Computed values

At the r2SCAN+U+rVV10 level, TlFe₂Cl₈ (space group C2/m) shows a largest spin magnetic moment in an atom-centered sphere of 3.82 μB.